formula & symmetry & theory & result \\
\hline
Sc$_{2}$Zn$_{2}$Ga$_{3}$ intermetallic & Cmcm & r2SCAN & electrons per atom (filled shells, Ga 4p) 2.9; band centre from the Fermi level (filled shells, Ga 4p) -2.96 eV \\
La$_{4}$Pd$_{7}$Au intermetallic & P$\bar{1}$ & r2SCAN & electrons per atom (filled shells, La 5d) 2.0; band centre from the Fermi level (filled shells, La 5d) -2.63 eV; electrons per atom (filled shells, La 4f) 0.2; band centre from the Fermi level (filled shells, La 4f) -2.53 eV; electrons per atom (filled shells, Pd 4d) 9.3; band centre from the Fermi level (filled shells, Pd 4d) -3.08 eV \\
HfTi$_{5}$Zn$_{6}$ intermetallic & Immm & r2SCAN & electrons per atom (filled shells, Hf 5d) 3.8; band centre from the Fermi level (filled shells, Hf 5d) -1.98 eV; electrons per atom (filled shells, Ti 3d) 3.2; band centre from the Fermi level (filled shells, Ti 3d) -1.40 eV; electrons per atom (filled shells, Zn 3d) 9.9; band centre from the Fermi level (filled shells, Zn 3d) -7.36 eV \\
NpAs2 & P4/nmm & r2SCAN & electrons per atom (filled shells, Np 6d) 2.6; electrons per atom (filled shells, Np 5f) 4.0; band centre from the Fermi level (filled shells, Np 5f) -1.02 eV; electrons per atom (filled shells, As 4s) 1.5; band centre from the Fermi level (filled shells, As 4s) -10.25 eV; electrons per atom (filled shells, As 4p) 3.3 \\
C18H12F4I2N2 & P-1 & r2SCAN+rVV10 & electrons per atom (filled shells, C 2p) 2.7; band centre from the valence band top (filled shells, C 2p) -5.10 eV; electrons per atom (filled shells, H 1s) 0.7; band centre from the valence band top (filled shells, H 1s) -5.66 eV; electrons per atom (filled shells, N 2p) 3.6; band centre from the valence band top (filled shells, N 2p) -3.88 eV \\
CeNiSn intermetallic & Pnma & r2SCAN & electrons per atom (filled shells, Sn 5s) 1.3; band centre from the Fermi level (filled shells, Sn 5s) -7.55 eV; electrons per atom (filled shells, Sn 5p) 2.9; band centre from the Fermi level (filled shells, Sn 5p) -2.36 eV \\
ScGa$_{5}$ intermetallic & Cmmm & r2SCAN & electrons per atom (filled shells, Sc 3d) 2.1; band centre from the Fermi level (filled shells, Sc 3d) -2.21 eV; electrons per atom (filled shells, Ga 4s) 1.1; band centre from the Fermi level (filled shells, Ga 4s) -5.96 eV; electrons per atom (filled shells, Ga 4p) 2.0; band centre from the Fermi level (filled shells, Ga 4p) -4.12 eV \\
francium cadmium sulfide Fr$_{2}$CdS$_{2}$ & Ibam & r2SCAN+rVV10 & electrons per atom (filled shells, Cd 4d) 10; band centre from the valence band top (filled shells, Cd 4d) -7.35 eV; electrons per atom (filled shells, S 3p) 5.3; band centre from the valence band top (filled shells, S 3p) -0.97 eV \\
Ba$_{2}$Pd$_{2}$Ag intermetallic & Immm & r2SCAN & electrons per atom (filled shells, Ba 5p) 6.0; band centre from the Fermi level (filled shells, Ba 5p) -14.16 eV; electrons per atom (filled shells, Pd 4d) 9.6; band centre from the Fermi level (filled shells, Pd 4d) -2.66 eV; electrons per atom (filled shells, Ag 4d) 9.9; band centre from the Fermi level (filled shells, Ag 4d) -5.01 eV \\
Ba2Cu3O4Br2 & I4/mmm & r2SCAN+U & electrons per atom (filled shells, Ba 5p) 5.9; band centre from the valence band top (filled shells, Ba 5p) -12.07 eV; electrons per atom (filled shells, Cu 3d) 9.2; band centre from the valence band top (filled shells, Cu 3d) -4.28 eV; electrons per atom (filled shells, O 2p) 5.2; band centre from the valence band top (filled shells, O 2p) -3.24 eV \\
YMg$_{2}$In intermetallic & F$\bar{4}$3m & r2SCAN & electrons per atom (filled shells, Y 4d) 2.7; band centre from the Fermi level (filled shells, Y 4d) -2.15 eV; electrons per atom (filled shells, In 5s) 1.3; band centre from the Fermi level (filled shells, In 5s) -6.38 eV; electrons per atom (filled shells, In 5p) 3.1; band centre from the Fermi level (filled shells, In 5p) -2.71 eV \\
LaVFe$_{11}$ intermetallic & Imm2 & r2SCAN & electrons per atom (filled shells, La 5d) 2.7; band centre from the Fermi level (filled shells, La 5d) -2.46 eV; electrons per atom (filled shells, La 4f) 0.2; band centre from the Fermi level (filled shells, La 4f) -1.53 eV; electrons per atom (filled shells, V 3d) 3.9; band centre from the Fermi level (filled shells, V 3d) -2.24 eV \\
ytterbium silver fluoride YbAgF$_{4}$ & I4/mcm & r2SCAN & electrons per atom (filled shells, Ag 4d) 9.9; band centre from the valence band top (filled shells, Ag 4d) -0.98 eV; electrons per atom (filled shells, Yb 5d) 0.9; band centre from the valence band top (filled shells, Yb 5d) -4.94 eV; electrons per atom (filled shells, Yb 4f) 13.1; band centre from the valence band top (filled shells, Yb 4f) -1.77 eV \\
Ba2GaSe4 & P21/c & r2SCAN+rVV10 & electrons per atom (filled shells, Ba 5p) 6.0; band centre from the valence band top (filled shells, Ba 5p) -12.45 eV; electrons per atom (filled shells, Ga 4s) 1.0; band centre from the valence band top (filled shells, Ga 4s) -7.14 eV; electrons per atom (filled shells, Ga 4p) 1.8; electrons per atom (filled shells, Se 4p) 4.9 \\
Zr2NH2 & P-3m1 & r2SCAN & electrons per atom (filled shells, Zr 4d) 2.8; band centre from the Fermi level (filled shells, Zr 4d) -3.94 eV; electrons per atom (filled shells, N 2p) 4.1; band centre from the Fermi level (filled shells, N 2p) -5.44 eV; electrons per atom (filled shells, H 1s) 1.1; band centre from the Fermi level (filled shells, H 1s) -6.76 eV \\
MgTiCoRh & F-43m & r2SCAN & electrons per atom (filled shells, Ti 3d) 2.9; band centre from the Fermi level (filled shells, Ti 3d) -2.17 eV; electrons per atom (filled shells, Co 3d) 8.0; band centre from the Fermi level (filled shells, Co 3d) -1.69 eV; electrons per atom (filled shells, Rh 4d) 8.5; band centre from the Fermi level (filled shells, Rh 4d) -2.99 eV \\
Ba2SrCaPt & P4/mmm & r2SCAN & electrons per atom (filled shells, Ba 5p) 6.0; band centre from the Fermi level (filled shells, Ba 5p) -14.08 eV; electrons per atom (filled shells, Pt 5d) 9.5; band centre from the Fermi level (filled shells, Pt 5d) -2.91 eV \\
C$_{8}$H$_{8}$Br$_{2}$N$_{4}$O$_{2}$Re & C2/c & r2SCAN+rVV10 & electrons per atom (filled shells, N 2p) 3.6; band centre from the valence band top (filled shells, N 2p) -6.53 eV; electrons per atom (filled shells, H 1s) 0.6; band centre from the valence band top (filled shells, H 1s) -7.96 eV; electrons per atom (filled shells, Br 4p) 5.4; band centre from the valence band top (filled shells, Br 4p) -2.61 eV \\
Rb$_{2}$CdAsH & P2$_{1}$/m & r2SCAN+rVV10 & electrons per atom (filled shells, As 4p) 4.7; band centre from the valence band top (filled shells, As 4p) -0.80 eV; electrons per atom (filled shells, H 1s) 1.6; band centre from the valence band top (filled shells, H 1s) -3.25 eV \\
LiZr3Ir4 & I4/mmm & r2SCAN & electrons per atom (filled shells, Zr 4d) 3.0; band centre from the Fermi level (filled shells, Zr 4d) -3.50 eV; electrons per atom (filled shells, Ir 5d) 8.0; band centre from the Fermi level (filled shells, Ir 5d) -3.24 eV \\
Fr$_{2}$SnAt$_{2}$Cl$_{2}$ & I4/mmm & r2SCAN+rVV10 & electrons per atom (filled shells, Sn 5s) 1.9; band centre from the valence band top (filled shells, Sn 5s) -5.71 eV; electrons per atom (filled shells, Sn 5p) 1.5; electrons per atom (filled shells, At 6p) 5.5; band centre from the valence band top (filled shells, At 6p) -1.63 eV; electrons per atom (filled shells, Cl 3p) 5.6 \\
Y$_{3}$NiGa$_{10}$ intermetallic & Pmmm & r2SCAN & electrons per atom (filled shells, Y 4d) 2.0; band centre from the Fermi level (filled shells, Y 4d) -2.41 eV; electrons per atom (filled shells, Ni 3d) 8.9; band centre from the Fermi level (filled shells, Ni 3d) -2.49 eV; electrons per atom (filled shells, Ga 4s) 1.0; band centre from the Fermi level (filled shells, Ga 4s) -7.37 eV \\
FeZrTe2 & Pmna & r2SCAN+rVV10 & electrons per atom (filled shells, Fe 3d) 6.7; band centre from the Fermi level (filled shells, Fe 3d) -3.00 eV; electrons per atom (filled shells, Zr 4d) 3.2; band centre from the Fermi level (filled shells, Zr 4d) -2.68 eV; electrons per atom (filled shells, Te 5s) 1.8; band centre from the Fermi level (filled shells, Te 5s) -11.94 eV \\
Y2ThSi4 & Immm & r2SCAN & electrons per atom (filled shells, Si 3p) 2.8; band centre from the Fermi level (filled shells, Si 3p) -3.65 eV \\